DFT results

ZrCoAs (F-43m) / PET-OMAD-S (machine-learned potential) (remark: without LO-TO splitting) / highest zone-center phonon: 251 cm⁻¹
KF (Fm-3m), at 10 GPa / PBE / shear modulus (Hill average): 22.42 GPa / Young's modulus (Hill average): 61.07 GPa / elastic constant C11: 161.9 GPa / elastic constant C12: 29.48 GPa / elastic constant C44: 8.60 GPa; vs experiment: KF (B1, Fm-3m) at ambient pressure: C11 = 64.85 GPa (single crystal, 298 K, adiabatic); KF (Fm-3m) at ambient pressure: shear modulus = 16 GPa, Young's modulus = 41 GPa, C12 = 14.6 GPa (single crystal, 300 K); KF (rocksalt, Fm-3m) at ambient pressure: C44 = 12.5 GPa
rhombohedral CdCS3 (R-3c, No. 167) / r2SCAN (remark: doubtful: it includes the strain energy of another functional's geometry) / formation energy: -0.09 eV per atom
orthorhombic hafnium nickel silicide Hf3Ni2Si3 (Cmcm, No. 63) / r2SCAN / magnetic moment: 0.00 μB per atom
Ti2SnC MAX phase / PBEsol, quasi-harmonic to first order / mean linear thermal expansion at 300 K by PBEsol: 7.9 10⁻⁶/K / mean linear thermal expansion from 300 to 1000 K by PBEsol: 9.0 10⁻⁶/K / mean Grüneisen parameter at 300 K by PBEsol: 1.45 / thermal pressure coefficient at 300 K by PBEsol: 3.38 MPa/K; vs experiment: linear thermal expansion coefficient = 10 10⁻⁶/K (211 MAX phase, polycrystal, dilatometry)
hexagonal GeTiO4 (P-6m2, No. 187) / LDA+U / volume: 22.7 Å³ per atom
cubic Ni20B6As3 (Fm-3m, No. 225) / r2SCAN / density: 8.53 g/cm³ / energy above competing phases: 58 meV/atom / cohesive energy: 5.00 eV/atom / states at Fermi level: 0.64 per eV per atom
tetragonal ThOTe (P4/nmm, No. 129) / r²SCANh / magnetic moment: 0.00 μB per atom